DFT results

Q: What does r²SCAN give for AuNi2Ba8 (C2/m)?
A: The formation enthalpy is -0.07 eV per atom.

Q: What does SevenNet-l3i5 (machine-learned potential) give for NaLiB2C2 (P-6m2) (4 + 4 superlattice)?
A: The formation enthalpy is -0.24 eV per atom.